Compound, Symmetry, Case, Theory, Result
chromium arsenide (Cr5As3), "Pnma, orthorhombic", compare: mixture, LDA, V_LDA 12.44 Å3/atom; E_form calculated within the LDA -0.064 eV/atom; largest magnetic moment on any atom from DFT-LDA 1.10 μB
lithium calcium neptunium oxide (LiCa2NpO6), "P21/c, monoclinic", compare: mixture, LDA, V_LDA 12.11 Å3/atom; E_form calculated within the LDA -3.021 eV/atom